DFT results

Q: What does PET-MAD-S 1.6 (machine-learned potential) give for Hf$_{2}$CAs (R3m)?
A: The cell volume V (hexagonal axes, Z = 3) is 188.3 Å³ and the volume per atom is 15.69 Å³.